With HSE06@PBE, we obtain for the (110) surface of chalcopyrite AgGaS2 (space group I-42d) (4.0 Å film) a calculated smallest direct gap of 3.799 eV. Experimentally, bulk AgGaS2 (chalcopyrite, I-42d) has a band gap of 2.55 eV.
With PET-MAD-S 1.6 (machine-learned potential), we obtain for w-aluminium nitride ((10$\bar{1}$0)-plane biaxial strain: +0.5%) an energy relative to the unstrained cell of 0.661 meV/atom and a mean in-plane stress, positive in tension of 2.004 GPa.
With PBE, we obtain for the (110) face of Cs2Au2Br3Cl3 (space group Fmm2, no. 42) (16.1 Å film) (remark: doubtful: the k-mesh, or the interpolation on it, may be too coarse) a mean distance to the nearest neighbour of 2.667 Å and a shortest distance between two atoms of 2.329 Å.
With PBE+D3(BJ), we obtain for a freestanding sheet of Mo1 Se1 Te1 (space group P6$_{3}$mc) (5L) a cleavage energy of 0.7 J/m².